{"formula": "ordered Hf0.75Zr0.25S1.5Se0.5", "sg": "Pm", "case": "(001) biaxial strain, ε = +1.5%", "xc": "optB86b-vdW", "average electron effective mass [m₀]": 0.54}